Simulation summary

HgMgS3Zn (P3m1); PBEsol; unit cell volume (Z = 1): 134.0 Å³